DFT results

As3CaRh4Sr2 (P-4m2, no. 115) by r²SCAN -> reflectivity for light of wavelength 450 nm 41 %, reflectivity for light of wavelength 550 nm 47 %, reflectivity for light of wavelength 633 nm 46 %, reflectivity for light of wavelength 650 nm 45 %
Cu3InLa4 (Pmm2, no. 25) by r²SCAN -> reflectivity for light of wavelength 450 nm 49 %, reflectivity for light of wavelength 550 nm 60 %, reflectivity for light of wavelength 633 nm 61 %, reflectivity for light of wavelength 650 nm 61 %